First-principles data

SbV$_{3}$ (space group Pm-3m) by r2SCAN => root-mean-square Fermi velocity 3.30 10⁵ m/s, plasma frequency along a 2.59 eV, plasma frequency along b 2.59 eV, plasma frequency along c 2.59 eV